According to r2SCAN, the 155Gd Mössbauer parameters of GdCoGe (space group Pnma) has a Gd isomer shift relative to the SmPd₃ source of 0.38 mm/s, an electric quadrupole interaction parameter eQV_zz for gadolinium of -3.66 mm/s, a Vzz(Gd) of -8.32 ×10²¹ V/m² and a ηQ(Gd) of 0.80. At the r2SCAN level, InGaS₃ (space group P6₁) (at a temperature of 300 K) shows a phononic part of the thermal conductivity for heat flow along the crystallographic a axis of 3.2 W/m·K, a b-axis lattice thermal conductivity of 3.2 W/m·K and a LTC along the c-axis of 4.3 W/m·K. At the r2SCAN with HSE06 band edges level, interstitial H in 2H-BaNiO3 (space group P63/mmc) shows a ZPL energy for hole capture by the 0 charge state of 2.41 eV, a relaxation energy E_rel (hole capture, initial charge 0) of 1.44 eV, an emission peak energy for radiative hole capture in charge state 0 of 0.98 eV and a full width at half maximum of the emission band at 300 K for hole capture at charge 0 of 0.70 eV. At the r2SCAN level, ordered RuGa₀.₅Al₀.₅ (space group Fm-3m) shows a K0 of 226 GPa. According to r2SCAN, Y₃IrAl₃Si₂ (space group P-62m) (remark: metallic, and in good metals electrons carry most of the heat) has a ratio of bulk modulus to shear modulus of 1.35, a speed of longitudinal sound waves of 6.09 km s⁻¹, a transverse elastic wave velocity vt of 3.72 km s⁻¹, a mean sound speed of 4.11 km s⁻¹, a Debye temperature θD of 456 K and a minimal lattice thermal conductivity (k_min) of 1.0 W/m·K. At the HSE06 level, Mg₃Al₂S₆ (space group R3) shows a theoretical density of 2.094 g cm⁻³, an average nearest-neighbor distance ⟨dNN⟩ of 2.294 angstrom, an a-axis length of 6.859 angstrom, a c-axis length of 18.64 angstrom and a mean first-shell distance ⟨R⟩ for the S site of 2.370 angstrom. At the r2SCAN level, Y₆SbS₄ (space group Cmcm) shows a number of interstitial electrons per formula unit of 0.17. At the r2SCAN level, Fe₇P₄ (space group P-6m2) shows a Fe–P nearest-neighbor distance of 2.15 angstrom.